Simulation summary

According to r²SCAN+rVV10, tetragonal tin(II) selenide (SnSe) in I4mm has a magnetic moment of 0.00 μB per formula unit.
At the r2SCAN meta-GGA level, trigonal Sc<sub>3</sub>MgZr<sub>4</sub>CrTc<sub>15</sub> in P3m1 shows a total magnetic moment of 1.74 μB per formula unit.
According to r2SCAN meta-GGA, hexagonal YMg<sub>3</sub>N<sub>3</sub> in P6<sub>3</sub>/mmc has a net magnetic moment per f.u. of 0.00 μB.
At the r2SCAN meta-GGA level, ZrHg in P4/mmm (remark: the magnetic order is undecided) shows a magnetic moment of 0.00 μB/formula unit.
According to rVV10, L12-ordered Ni<sub>3</sub>Co has a total spin moment of 3.66 μB per formula unit.
According to r²SCAN+rVV10, rhombohedral magnesium zirconate (MgZrO<sub>3</sub>) in R-3 has a net magnetic moment of 0.00 μB per formula unit.
At the r²SCAN+rVV10 level, CuCrSe2 in P-3m1 shows a net moment per formula unit of 3.0 μB.
According to r²SCAN+rVV10, cubic LiTe<sub>7</sub> in Pm-3m has a net magnetic moment of 0.00 μB per formula unit.